Calculated properties

1. Na2Au (Fm-3m): r2SCAN electrical resistivity of a square nanowire 8 nm wide at 300 K (r2SCAN) 65.0 μΩ cm